Computed values

At the rev-vdW-DF2 level, AlBN<sub>2</sub> in P-62m shows a volume of the conventional unit cell of 133.4 Å³, a number of formula units Z of 3 and a volume per atom of 11.12 Å³.